{"formula": "BaSrCu2O8", "sg": "P1", "xc": "r²SCAN", "volume of the unit cell (12 atoms) [Å³]": 165.1}
{"formula": "AuSn2Sb3", "sg": "Cc", "xc": "PET-OMat-S (machine-learned potential)", "unit cell volume (Z = 4) [Å³]": 845.4, "volume per atom [Å³]": 35.22}
{"formula": "AgInSeTe", "sg": "R3m, #160", "xc": "MACE-MPA-0 (machine-learned potential)", "unit cell volume (hexagonal axes) [Å³]": 386.9, "number of formula units Z": 3}
{"formula": "Ce2Pd9Sb3", "sg": "Cmcm, #63", "xc": "r²SCAN", "cell volume V [Å³]": 1051, "number of atoms in the cell": 56}